First-principles data

According to PBE, A15 BiNb3 has a net magnetic moment of 0.00 μB per formula unit. According to HLE17, FeHfMnSi2 (I-4m2, no. 119) (remark: another spin order may be lower) has a total magnetic moment per formula unit of 4.95 μB. At the HSE06 level, MoO4Ta (I4_1md, no. 109) shows a total spin moment of 0.00 μB per formula unit. According to r2SCAN, AsBeSc (P6_3/mmc, no. 194) has a magnetic moment per formula unit of 0.00 μB. At the r2SCAN level, Ni3SmZn9 (C2/m, no. 12) (remark: 4f moments left out) shows a magnetic moment per formula unit of 0.00 μB. At the r²SCAN+rVV10 level, AgS2Y (P-3m1, no. 164) shows a total magnetic moment of 0.00 μB per formula unit. At the r2SCAN level, Fe7N2Pt (Fm-3m, no. 225) shows a total magnetic moment of 19.49 μB per formula unit. According to r2SCAN, Ba2ZnNiO5 (Amm2) has a net moment per formula unit of 0.00 μB. At the PBE level, CaHf(BO3)2 (R-3c) shows a magnetic moment of 0.00 μB per formula unit. At the r2SCAN level, AlLiO5W (Cc, no. 9) shows a total spin moment of 0.00 μB/formula unit. At the r2SCAN level, Ni2Sn4Te (R-3m, no. 166) shows a magnetic moment of 0.00 μB per formula unit. At the r2SCAN level, AlCo2O4 (Imma, no. 74) shows a net moment of 0.00 μB/formula unit. According to PBEsol, MnPt2Ta (I4/mmm, no. 139) (remark: other calculations of this phase find no net moment) has a total spin moment of 2.70 μB per formula unit. At the r2SCAN level, CePd2Ge2 (I4/mmm) shows a total magnetic moment per formula unit of 0.00 μB. According to optB88-vdW, CoCu2Pt (R3m, no. 160) (remark: another spin order may be lower) has a magnetic moment per formula unit of 1.83 μB. According to SOGGA, B2 ErZn (Pm-3m, no. 221) (remark: another spin order may be lower) has a magnetic moment per formula unit of 2.40 μB.